Crystal & Symmetry & Theory & Remark & Formation enthalpy [eV per atom] \\
\hline
Ba2CuTeO6 & C2/m & RPBE & it relaxed far from the starting structure & -1.60 \\
Hg5Se & C2/m & r²SCAN+rVV10 & - & -0.04 \\
Cs2CdGeTe4 & C2/c & r²SCAN+rVV10 & - & -0.74 \\
SnGeS3 & P2_1/c & HSE06 & - & -0.43 \\
CaCu2GeSi & I4mm & OFR2 & doubtful: it includes the strain energy of another functional's geometry & -0.41 \\
Li6NI3 & P-3m1 & MACE-MPA-0 (machine-learned potential) & - & -0.92 \\
Rb3I2ClF6 & C2/m & PBEsol+D3(BJ) & doubtful: it includes the strain energy of another functional's geometry & -1.97 \\
ZrSn3Te8 & P2/m & rev-vdW-DF2 & - & -0.28 \\
CaLaAu4 & Imm2 & PET-OMat-S (machine-learned potential) & - & -0.78 \\
K2CeS3 & C2/m & r²SCAN+rVV10 & - & -1.85 \\
In5N4P & R3m & PET-OMat-S (machine-learned potential) & - & 0.08 \\
YGe3 & Cmcm & PBEsol & - & -0.54 \\